Simulation summary

PBEsol gives ordered Sc₂Sn₀.₅Ge₀.₅S (P2/m) ((1,1) superlattice) a mean distance from Ge to its 6 nearest neighbours of 2.849 Å and a mean distance from Sn to its 6 nearest neighbours of 2.908 Å.